Computed values

Within DFT-r2SCAN, V5W4S [Cmcm] is found to have a cell volume V (40 atoms) of 569.6 Å³.
NiP2 [Pnnm] was studied in PET-OMAD-S (machine-learned potential), where its cell volume V equals 80.94 Å³ and its number of atoms in the cell equals 6.
Nowotny–Juza lithium zinc arsenide was studied in DFT (LDA), where its cell volume V equals 194.7 Å³, its number of atoms in the cell equals 12 and its volume per atom equals 16.22 Å³.
Within MACE-MPA-0 (machine-learned potential), orthorhombic Pt2VSc [Amm2, No. 38] is found to have a cell volume V of 132.4 Å³ and a number of atoms in the cell of 8.
Within HSE06+D3, trigonal Zn5Te4Se [P3m1, No. 156] is found to have a cell volume V of 530.0 Å³ and a number of formula units Z of 2.
cubic Li9NSe3 [Pm-3m, No. 221] was studied in DFT-PBEsol, where its cell volume V (Z = 1) equals 182.1 Å³ and its volume per atom equals 14.01 Å³.
orthorhombic Sn2RuIrLaCa [Pmm2, No. 25] was studied in DFT-r2SCAN, where its cell volume V (6 atoms) equals 145.8 Å³ and its volume per atom equals 24.31 Å³.
Within DFT-HSE06, RuAu3 [Cmmm] is found to have a cell volume V (8 atoms) of 131.4 Å³.
orthorhombic RhMn3Zr4 [Pmmm, No. 47] was studied in DFT-r2SCAN, where its cell volume V equals 146.0 Å³ and its number of atoms in the cell equals 8.
Hf4GaSnN2 [P-6m2] was studied in DFT-r2SCAN, where its cell volume V (Z = 1) equals 127.8 Å³.
Within DFT-r2SCAN, BaP [P-6m2] is found to have a cell volume V (Z = 2) of 135.7 Å³.
tetragonal AgGdMg2 [I4/mmm, No. 139] was studied in MACE-MPA-0 (machine-learned potential), where its cell volume V equals 180.5 Å³, its number of atoms in the cell equals 8 and its volume per atom equals 22.56 Å³.
Within PET-OMat-S (machine-learned potential), BAlAsSb [Cm] is found to have a cell volume V (16 atoms) of 340.9 Å³.
δ-dinickel silicide was studied in DFT-r2SCAN, where its cell volume V (12 atoms) equals 127.8 Å³ and its volume per atom equals 10.65 Å³.
hexagonal Ga3IrRh2Ti3 [P-62m, No. 189] was studied in DFT-r2SCAN, where its cell volume V (Z = 1) equals 134.4 Å³.
monoclinic Mg2SiGeO6 [C2/m, No. 12] was studied in DFT-r2SCAN, where its cell volume V equals 171.9 Å³ and its number of formula units Z equals 2.
Within PET-OMAD-S (machine-learned potential), tetragonal WMgSr2S6 [I4/m, No. 87] is found to have a cell volume V (20 atoms) of 428.4 Å³.
Within DFT-PBEsol, orthorhombic MoWZr [Imma, No. 74] is found to have a cell volume V of 215.4 Å³ and a number of atoms in the cell of 12.
orthorhombic VCuO3 [Cmcm, No. 63] was studied in DFT (LDA), where its cell volume V equals 266.1 Å³ and its number of atoms in the cell equals 20.
Within PET-OMAD-S (machine-learned potential), tetragonal Ag3Te2 [P-42_1m, No. 113] is found to have a cell volume V of 252.1 Å³ and a number of formula units Z of 2.
orthorhombic Al5PdNiLa [Imm2, No. 44] was studied in DFT-PBEsol, where its cell volume V (16 atoms) equals 281.0 Å³.
CaGeSe2 [Pm] was studied in SCAN+rVV10, where its cell volume V (4 atoms) equals 99.86 Å³.
trigonal Cr6CN2 [P-31m, No. 162] was studied in DFT-r2SCAN, where its cell volume V equals 93.24 Å³ and its number of formula units Z equals 1.
triclinic Bi2Sb4Se9 [P-1, No. 2] was studied in MACE-MPA-0+D3(BJ) (machine-learned potential), where its cell volume V equals 404.1 Å³, its number of formula units Z equals 1 and its volume per atom equals 26.94 Å³.
Within DFT-r2SCAN, tetragonal AlNiRuNb [P4mm, No. 99] is found to have a cell volume V (4 atoms) of 55.66 Å³.
Within DFT-r2SCAN, rhombohedral Ni6W7 [R-3m, No. 166] is found to have a cell volume V (hexagonal axes, Z = 3) of 513.8 Å³.
monoclinic Sn2LiTe3 [C2/c, No. 15] was studied in DFT-r2SCAN, where its cell volume V equals 705.4 Å³, its number of atoms in the cell equals 24 and its volume per atom equals 29.39 Å³.
Within DFT-PBEsol, Zr3CoAu5Al3 [Imm2] is found to have a cell volume V of 407.7 Å³, a number of formula units Z of 2 and a volume per atom of 16.99 Å³.
Within DFT-PBE, cubic scandium fluoride is found to have a cell volume V (Z = 1) of 67.08 Å³ and a volume per atom of 16.77 Å³.
monoclinic GaAl2InAsSb3 [Pm, No. 6] was studied in TM, where its cell volume V equals 227.3 Å³ and its number of formula units Z equals 1.
Within DFT-PBEsol, rhombohedral bismuth ferrite [R3c, No. 161] (remark: not the ground state) is found to have a cell volume V (hexagonal axes) of 344.8 Å³ and a number of formula units Z of 6.
Within DFT-r2SCAN, orthorhombic Zr3CrSc3MgN8 [Pmmm, No. 47] is found to have a cell volume V of 180.5 Å³, a number of formula units Z of 1 and a volume per atom of 11.28 Å³.